Calculations on Sc2ZrTiAg8 (space group I4/mmm) with hybrid DFT (HSE06) yield a unit cell volume (24 atoms) of 443.4 Å³.
With MACE-MPA-0 (machine-learned potential), we obtain for Nb2ZrN3 (space group P-3m1) a conventional cell volume (Z = 2) of 134.9 Å³ and a volume per atom of 11.24 Å³.
With PBEsol+D3(BJ), we obtain for Sb2AlP2As (space group I4/mmm) a cell volume V of 235.3 Å³, a number of formula units Z of 2 and a volume per atom of 19.61 Å³.
Calculations on NaAg2CuHf2O6 (space group C2/m) with DFT (r2SCAN) yield a conventional cell volume of 1026 Å³, a number of formula units Z of 6 and a volume per atom of 14.25 Å³.
With PET-OMat-S (machine-learned potential), we obtain for MgZnPI (space group P3m1) a conventional cell volume of 117.5 Å³ and a number of formula units Z of 1.
With r2SCAN+D3(BJ), we obtain for W2NbS2Se2Te2 (space group P3m1) a conventional cell volume (Z = 1) of 197.0 Å³.
With PET-OMat-S (machine-learned potential), we obtain for NiCu2Zn3 (space group P4/mmm) a conventional cell volume (Z = 1) of 75.88 Å³.
With DFT (PBEsol), we obtain for Sc2Se2Te (space group Immm) a volume of the unit cell (Z = 2) of 257.6 Å³.
Calculations on CsNa6Au2 (space group P4/mmm) with r2SCAN+rVV10 yield a volume of the unit cell (9 atoms) of 293.9 Å³.
With hybrid DFT (HSE06), we obtain for SrLaRu (space group Cmcm) a conventional cell volume (Z = 4) of 385.8 Å³ and a volume per atom of 32.15 Å³.
With hybrid DFT (HSE06), we obtain for Ag3AuO2 (space group R-3m) a unit cell volume (hexagonal axes) of 328.6 Å³ and a number of formula units Z of 3.
Calculations on Cu16O7N (space group I-43m) with DFT (r2SCAN) yield a cell volume V of 609.6 Å³, a number of atoms in the cell of 48 and a volume per atom of 12.70 Å³.
Calculations on Sr2CoMnO5 (space group Cm) with DFT (r2SCAN) yield a volume of the conventional unit cell of 230.4 Å³ and a number of atoms in the cell of 18.
Calculations on Au3NbSe4 (space group P-43m) with DFT (r2SCAN) yield a conventional cell volume (8 atoms) of 222.8 Å³.
With DFT (r2SCAN), we obtain for MgIn2SiP4 (space group I-42m) a volume of the conventional unit cell (Z = 2) of 371.7 Å³ and a volume per atom of 23.23 Å³.
With DFT (r2SCAN), we obtain for Mn3AsPo2 (space group P63/mmc) a conventional cell volume of 282.2 Å³ and a number of atoms in the cell of 12.
Calculations on SnSi4Ge5 (space group R3m) with GFN1-xTB (tight binding) yield a unit cell volume (hexagonal axes) of 720.1 Å³ and a number of atoms in the cell of 30.
Calculations on CuPd3 (space group I4/mmm) with DFT (r2SCAN) yield a unit cell volume (8 atoms) of 113.2 Å³.
Calculations on LiAgGaF5 (space group C2/c) with DFT (r2SCAN) yield a unit cell volume of 403.2 Å³ and a number of atoms in the cell of 32.
Calculations on MgTi14O25 (space group C2/c) with r2SCAN+U yield a volume of the unit cell (Z = 4) of 1880 Å³ and a volume per atom of 11.75 Å³.
Calculations on LiSrNp2O8 (space group C2/m) with DFT (r2SCAN) yield a unit-cell volume of 354.5 Å³ and a number of formula units Z of 2.
Calculations on KAgNpBr6 (space group P-31c) with r2SCAN+U yield a unit cell volume (Z = 2) of 657.4 Å³.
With HSE06+D3, we obtain for BaV2O5(SeO3) (space group Pnma) a cell volume V (Z = 4) of 657.6 Å³.
With r2SCAN+rVV10, we obtain for CsLiCl2 (space group P3221) a unit cell volume (12 atoms) of 375.8 Å³ and a volume per atom of 31.32 Å³.